ordered Mg0.4Cd0.6Se(001) [I-4m2], terminated by half a plane of Cd, with Se, Mg, Se, Cd, Se and Mg beneath, from the bulk band edges by r²SCAN+rVV10 -> surface electron affinity 4.20 eV
HoKO12P4(110) [C2/c], O-terminated, with Ho beneath, from the bulk band edges by hybrid DFT (HSE06) (remark: 4f levels left out) -> surface electron affinity 0.76 eV
Br3Rb2Tl(001) [Immm], 7.2 Å film by DFT (r2SCAN) -> surface electron affinity 1.05 eV
O4SZn(111) [Cmcm], terminated by half a plane of Zn, with O beneath, from the bulk band edges by DFT (r2SCAN) -> surface electron affinity 3.71 eV
CuNb2O6(100) [P-1], 14.6 Å film by DFT (r2SCAN) (remark: not the ground state) -> surface electron affinity 5.14 eV
CsMgH3 [R-3m], (10-11) surface, ending in half a plane of CsH over Cs, from the bulk band edges by hybrid DFT (HSE06) -> surface electron affinity 0.51 eV
AgAlF6Mg(0001) [P-31c], terminated by half a plane of Ag, with 3 F beneath, from the bulk band edges by hybrid DFT (HSE06) -> surface electron affinity 1.65 eV
CaFe4O6 [Cmcm], (001) surface, ending in half a plane of O over Fe, from the bulk band edges by r²SCAN+U -> surface electron affinity 3.59 eV
Ag3AsS4(001) [I-42m], terminated by half a plane of Ag, with 2 S beneath, from the bulk band edges by DFT (r2SCAN) -> surface electron affinity 4.66 eV
CdK6O4(10-10) [P63mc], K-terminated, with 2 K beneath, from the bulk band edges by DFT (r2SCAN) -> surface electron affinity -0.09 eV
Al2Ga2NP3(11-20) [R3m], 7.3 Å film by DFT (LDA) -> surface electron affinity 4.09 eV
Ba3Nb2O18P4(001) [P-1], O-terminated, with BaO beneath, from the bulk band edges by DFT (r2SCAN) -> surface electron affinity 2.87 eV
BeHg3S4(001) [I-42m], terminated by half a plane of Hg, with 2 S beneath, from the bulk band edges by DFT (r2SCAN) -> surface electron affinity 4.83 eV
monoclinic La2O5Si(10-2), O-terminated, with O and O beneath, from the bulk band edges by DFT (r2SCAN) -> surface electron affinity 1.67 eV
Ca3Cr3(PO4)4 [P-1], (100) surface, ending in Ca over O, from the bulk band edges by r²SCAN+U -> surface electron affinity 0.92 eV
CaMg3(CO3)4 [R32], (10-11) surface, ending in O over O and C, from the bulk band edges by hybrid DFT (HSE06) -> surface electron affinity 0.95 eV
F6LiMnV(100) [P42nm], terminated by 3 F, with LiMnV beneath, from the bulk band edges by r²SCAN+U -> surface electron affinity 4.76 eV
HgZn3Se4 [Pmn21], (100) surface, ending in HgZnSe2 over Se, from the bulk band edges by hybrid DFT (HSE06) -> surface electron affinity 4.32 eV
AgCaO4P(112) [Cmcm], O-terminated, with O beneath, from the bulk band edges by hybrid DFT (HSE06) -> surface electron affinity 2.80 eV
HfS2, Ti(Hf) in a sheet, 11.1% Ti by hybrid DFT (HSE06) -> electron affinity 5.06 eV
CaO(10-10) [P63/mmc], 10.3 Å film by hybrid DFT (HSE06) -> surface electron affinity 1.09 eV [observed: CaO (Fm-3m): surface electron affinity = 0.8 eV (approximate)]
ordered ZnS0.25Te0.75(100) [I-42m], 11.8 Å film by DFT-PBEsol -> surface electron affinity 3.99 eV
Ni3S8Ta2(110) [Pbam], Ni-terminated, with S, S and Ta beneath, from the bulk band edges by DFT (r2SCAN) -> surface electron affinity 5.02 eV
MgV4O10 [P-1], (001) surface, ending in O over V, from the bulk band edges by r²SCAN+U -> surface electron affinity 6.81 eV